DFT results

According to PET-OMat-S (machine-learned potential), MoRu2 [P63/mmc] has a unit cell volume (Z = 2) of 86.53 Å³ and a volume per atom of 14.42 Å³.

According to PET-OMat-S+D3(BJ) (machine-learned potential), skippenite (Bi2Se2Te) has a unit cell volume (hexagonal axes) of 451.9 Å³ and a number of formula units Z of 3.